Simulation summary

Within r2SCAN+rVV10, wolframite-structured InTaO4(−111) covered by TiAl(101) is found to have an interfacial distance of 1.08 Å.
LaCr4N4 [No. 87] was studied in r²SCAN, where its absorption cross section per unit volume of a small sphere in water from 400 to 700 nm equals 16 μm²/μm³ and its absorption cross section per unit volume of a small sphere in water from 700 to 1350 nm equals 4.7 μm²/μm³.
ruthenium tetraphosphide [No. 20] was studied in HSE06, where its theoretical direct band gap equals 1.940 eV. When RuP4 (r, CdP4 type, P21/c) is measured, the band gap is 0.38 eV (powder, 300 to 500 K, thermal gap, twice the resistivity activation energy, resistivity vs temperature).
ZrIrGa5 [No. 123] ((001) biaxial strain, ε = +2%) was studied in r²SCAN, where its lattice constant a equals 4.306 Å, its unit cell dimension c equals 6.571 Å, its density equals 8.613 g/cm3, its mean nearest-neighbour distance equals 2.642 Å, its shortest bond length from Ir to its first coordination sphere equals 2.539 Å and its d_max from Ir to its first coordination shell equals 2.539 Å.
PtIn2 [No. 140] (lattice fixed to that of RhIn2) was studied in MACE-MPA-0 (machine-learned potential), where its modulus of rigidity (Hill average) equals 31.02 GPa, its Hill-averaged Young's modulus equals 83.93 GPa, its elastic stiffness coefficient c11 equals 156.8 GPa, its elastic stiffness coefficient c12 equals 98.07 GPa, its elastic stiffness coefficient c13 equals 72.89 GPa and its elastic stiffness coefficient c33 equals 98.02 GPa.
ZrTiIr [No. 62] was studied in r²SCAN, where its real part of the dielectric function at 633 nm equals 4.7 and its dielectric loss factor ε″ at 633 nm wavelength equals 23.
Within r²SCAN, Y3RuPt2InSn2 [Amm2] is found to have an abs(CQ) for In of 87.5 MHz, a highest ν_NQR(In) of 14.5 MHz and an electric field gradient Vzz at Sn of 1.11 ×10²¹ V/m².
Within r2SCAN+rVV10 with HSE06 band edges, a missing Ca atom in Ca2BiF [No. 14] (4e site, x = 0.04, y = 0.24, z = 0.38, in the growth limit that most favours the defect) (remark: further charges may be stable) is found to have a defect formation enthalpy with the Fermi energy at midgap of 0.94 eV.
Within r²SCAN, MnTiNbN2 [No. 129] is found to have a cell volume per atom of 10.8 A^3/atom.
Within HSE06, lithium yttrium bromide [No. 5] is found to have a theoretical Eg^dir of 5.40 eV, a theoretical energy gap including spin-orbit interaction of 5.16 eV and a theoretical direct gap Eg,dir with spin-orbit coupling included of 5.35 eV.
Within rVV10, hydrogen bromide phase III (at a pressure of 0.5 GPa) is found to have a frequency of the lowest Γ-point optical mode (negative values denote imaginary frequencies) of 50.83 cm-1.
A neutral B-on-P antisite (next to 2 B) in Ga3BNP3 [Amm2] (32-atom cell, from the pure elements) was studied in PBEsol, where its formation energy equals 3.01 eV.
PaS4I [No. 11] was studied in r2SCAN+rVV10 shifted to the HSE06 gap, where its refractive index (589 nm, 21° from c) equals 2.59, its refractive index at 589 nm for light polarized along b equals 2.80 and its index of refraction at 49° to the a-axis for a wavelength of 589 nm equals 3.23.
KPb2Cl5 [P21/c] was studied in r2SCAN+rVV10, where its one-dimensional r.m.s. amplitude of vibration of potassium atoms at 298 K equals 0.167 Å, its one-dimensional r.m.s. amplitude of vibration of lead atoms at 298 K equals 0.136 Å and its one-dimensional r.m.s. amplitude of vibration of chlorine atoms at 298 K equals 0.145 Å.
Within r2SCAN+rVV10, amorphous Ta54Nb21Zr15Hf10 oxide (remark: a learned potential made the glass; this method failed its lab check; its conductivities tend to be low) is found to have an Allen–Feldman κ at 600 K of 0.878 W m⁻¹ K⁻¹.
Within r²SCAN, Mg2GaSbO6 [R3] (at 300 K) is found to have an intragranular κ_lat along the a axis (grain size 100 nm) of 6.7 W m⁻¹ K⁻¹, a κL along b in a single 100 nm grain of 6.7 W m⁻¹ K⁻¹ and a κL along c in a single 100 nm grain of 7.0 W m⁻¹ K⁻¹.
Within r2SCAN+U+rVV10, Ti2I3Br3 [P-62m] is found to have an average on-site plus induced spin moment μs per Ti of 1 Bohr magnetons.
Within r2SCAN+U, K2MnSn3O8 [No. 160] is found to have a total magnetic moment per atom of 0.00 μ_B/atom.
TlBaTaS4 [No. 62] was studied in r2SCAN+rVV10, where its theoretical direct gap Eg,dir with spin-orbit coupling included equals 2.60 eV.
Within r²SCAN, Ta2NbW [No. 225] is found to have a reflectance trough wavelength of 550 nm and a reflectivity at the bottom of the spectral dip of 46 %.
Within r2SCAN + spin-orbit coupling, valence-band holes in K2CuAs [No. 63] (remark: The undoped crystal's own electrons and holes change the coefficient by 10 μV/K or more up to 10¹⁸ per cm³ at 900 K, and the second set's often at heavier doping and lower temperature too. Those values hang on the gap, and on giving electrons and holes the same relaxation time. r2SCAN usually makes a gap too narrow. HSE06 gives these bands a gap of 1.87 eV) is found to have a S (600 K, doping 1e+18 cm⁻³) of 754 μV/K, a S (600 K, doping 1e+19 cm⁻³) of 556 μV/K, a S (600 K, doping 1e+20 cm⁻³) of 360 μV/K and a S (600 K, doping 1e+21 cm⁻³) of 175 μV/K.
Within r²SCAN, YPd2B2C [I4/mmm] is found to have a √⟨v_F²⟩ of 4.97 10⁵ m/s, a plasma frequency along the a axis of 4.89 eV, a b-axis plasma frequency of 4.89 eV and a plasma frequency along the c axis of 5.11 eV.
Within r²SCAN, silver tetrathioarsenate [No. 121] is found to have a maximum electronic contribution to the Pockels coefficient of 4.68 pm/V.
Within HSE06, KScO2 [R-3m] is found to have a theoretical band-gap energy of 5.36 eV.
Si vacancy in Cu2ZnSiSe2S2 [C2] (in the growth that favours it most) was studied in r2SCAN with HSE06 band edges, where its defect formation energy at the valence band maximum (q = +1) equals 3.51 eV and its defect formation energy at the valence band maximum (q = -4) equals 9.08 eV.
(SiO2)0.851(Al2O3)0.149 glass was studied in r²SCAN (remark: a learned potential made the glass), where its ε(0) equals 4.471.
Within HSE06, C6H10N2S2 [C2/c] is found to have a theoretical band-gap energy of 2.75 eV.
Within r²SCAN, the (102) surface of MgCdZn2Te4 [I-42m] is found to have a surface formation energy of 0.31 J/m².
Within r2SCAN and r2SCAN+rVV10, Ca[B(OH)4]2·2H2O [P2/c] is found to have a highest polar LO phonon frequency of 3601 cm-1.
BaPd3 [No. 166] was studied in r²SCAN, where its ΔHf equals -0.51 eV/atom.
InTe [P4/m] was studied in r2SCAN+rVV10, where its mean Bader effective charge QB of In equals 0.59 e and its mean Bader effective charge QB of Te equals -0.59 e.
Within r²SCAN, CuZnGa4 [No. 140] is found to have a bare intraband plasma frequency ħω_p of 7.02 eV, a lowest principal unscreened plasma frequency of 6.35 eV, a lowest plasmon energy of 14.26 eV, a negative of the ratio of the real to the imaginary part of the permittivity at 633 nm of 0.80, a total solar absorptance of an opaque surface of 21 % and a T_vis of a 10 nm film of 8 %.